Computed values

Within PBEsol, BSb in F-43m is found to have a unit cell volume of 143.4 Å³ and a number of formula units Z of 4.
Within PBE+U, Gd2Ho2B2C3 in Pbam is found to have a unit cell volume of 308.2 Å³ and a number of atoms in the cell of 18.
Within r2SCAN, SiGe in P21/m is found to have a unit cell volume (8 atoms) of 171.7 Å³ and a volume per atom of 21.47 Å³.
Within HSE06+D3, TaOCl2 in C2/m is found to have a unit cell volume (Z = 4) of 310.2 Å³.
CoBO2F in C2 was studied in r²SCAN+rVV10, where its unit cell volume equals 103.0 Å³ and its number of atoms in the cell equals 10.
Within AM05, Rh2MgCaO2 in Fmmm is found to have a conventional cell volume of 682.1 Å³, a number of atoms in the cell of 48 and a volume per atom of 14.21 Å³.
Within r2SCAN, ordered Ta0.5Nb2.5C2 in C2/m is found to have a volume of the conventional unit cell (20 atoms) of 260.8 Å³.
NbZr2Te2 in I4/mmm was studied in rVV10, where its conventional cell volume equals 252.7 Å³ and its number of formula units Z equals 2.
Cu2Y2Mg in P4/mbm was studied in PET-OMat-S (machine-learned potential), where its conventional cell volume equals 216.2 Å³, its number of atoms in the cell equals 10 and its volume per atom equals 21.62 Å³.
Within r2SCAN, Rh2RuCr in Pmm2 is found to have a unit cell volume of 53.88 Å³, a number of formula units Z of 1 and a volume per atom of 13.47 Å³.
Within revTPSS, SnGe in P3m1 is found to have a unit cell volume of 231.3 Å³, a number of formula units Z of 4 and a volume per atom of 28.92 Å³.
Within TPSS, ZnAgZr2 in P4/mmm is found to have a unit cell volume of 75.36 Å³ and a number of atoms in the cell of 4.
Within r2SCAN, MnCoN2 in I-42d is found to have a unit cell volume (Z = 4) of 164.0 Å³.
Within PBEsol, ScLa3As4 in Pm-3m is found to have a volume of the unit cell of 213.5 Å³ and a number of formula units Z of 1.
C17H10N5O8S4 in P-1 was studied in rVV10, where its cell volume V (88 atoms) equals 1018 Å³.
Ni2CoSi6 in Fmmm was studied in PET-OMat-S (machine-learned potential), where its conventional cell volume (36 atoms) equals 469.6 Å³.
Within r²SCAN+D3, CeB4 in P4/mbm is found to have a unit cell volume of 207.6 Å³, a number of atoms in the cell of 20 and a volume per atom of 10.38 Å³.
NbZrBaKO6 in F-43m was studied in PBEsol, where its unit-cell volume equals 547.7 Å³ and its number of formula units Z equals 4.
BeF2 in I-43m was studied in r²SCAN+rVV10, where its unit cell volume equals 549.7 Å³, its number of formula units Z equals 12 and its volume per atom equals 15.27 Å³.
Within r2SCAN, Zn2CdS3 in Imm2 is found to have a unit-cell volume (12 atoms) of 255.9 Å³.
AlGaAu in R-3m was studied in r2SCAN, where its cell volume (hexagonal axes, 18 atoms) equals 329.6 Å³ and its volume per atom equals 18.31 Å³.
In2PdIrMg4 in P-6m2 was studied in SG4, where its unit cell volume equals 154.4 Å³ and its number of formula units Z equals 1.
Pt2Hf in I4/mmm was studied in r2SCAN, where its unit cell volume (Z = 2) equals 102.6 Å³ and its volume per atom equals 17.11 Å³.
YRu3AlSn in P6/mmm was studied in LDA, where its volume of the unit cell (Z = 2) equals 210.3 Å³ and its volume per atom equals 17.53 Å³.